Simulation summary

| Formula | Space group | System | Theory | Remark | Formation energy per atom [eV atom⁻¹] | experimental value |
|---|---|---|---|---|---|---|
| CdZn3O4 (cadmium zinc oxide) | R3m | - | DFT (LDA) | - | -1.47 | - |
| TlBa7(BO3)6 | R-3 | - | DFT-r2SCAN | - | -2.78 | - |
| Ti-Ag-Hg compound Ti4Ag3Hg | I4/mmm | - | DFT-PBEsol | - | 0.00 | - |
| MgCuN | P42/mmc | - | DFT-r2SCAN | doubtful | -0.37 | - |
| CoFeO3 (cobalt iron oxide) | R3c | - | rVV10 | doubtful: it includes the strain energy of another functional's geometry | -1.31 | - |
| KSb(SO4)2 | P21/c | - | DFT-r2SCAN | - | -1.61 | - |
| Ce3HfO8 (cerium hafnium oxide) | C2/c | - | DFT-r2SCAN | - | -3.69 | - |
| Ag2CdGeS2Te2 | Fmm2 | - | DFT-PBEsol | - | -0.19 | - |
| W-Ru compound WRu | P4/nmm | - | DFT (LDA) | - | 0.13 | - |
| MgHgTe2 (magnesium mercury telluride) | R3m | - | DFT-r2SCAN | - | -0.62 | - |
| Pd3CuAgSb (palladium copper silver antimonide) | Pmmm | m/n superlattice, m = 1, n = 1 | DFT-PBEsol | - | -0.23 | - |
| La4PSbBi2 | P2/m | - | DFT-HSE06 | - | -1.44 | - |
| Mg-Zr-Cr compound Mg2ZrCr | P2_1/m | - | DFT-r2SCAN | - | 0.09 | - |
| W-Pd-Au compound WPdAu | P4/nmm | - | DFT-r2SCAN | - | -0.01 | - |
| V-Rh compound V2Rh | C2/m | - | r2SCAN+SOC | doubtful: it includes the strain energy of another functional's geometry | -0.30 | - |
| RhClF8 | P-1 | - | r2SCAN+rVV10 | - | -1.25 | - |
| Hf-Nb-Zn compound Hf2Nb2Zn | I4/mmm | - | DFT-PBEsol | - | -0.11 | - |
| GdNi4As2 (gadolinium nickel arsenide) | P4_2/mnm | - | MS1 | doubtful: it includes the strain energy of another functional's geometry | -0.62 | - |
| β-Mg2P2O7 | C2/m | - | DFT (LDA) | doubtful: it includes the strain energy of another functional's geometry | -2.84 | - |
| Mn-Co-Ga compound MnCoGa2 | P4/mmm | - | DFT-r2SCAN | - | -0.19 | - |
| InGaSe2 (indium gallium selenide) | Cm | - | DFT-r2SCAN | - | -0.59 | - |
| Ti8H | P-3m1 | - | DFT-r2SCAN | - | -0.05 | - |
| hexagonal GeO2 | - | - | LAK | - | -1.79 | formation enthalpy -551 kJ/mol, or -1.904 eV/atom (hexagonal, 298 K) |
| Cr9Ru4 | R-3m | - | DFT-r2SCAN | - | 0.28 | - |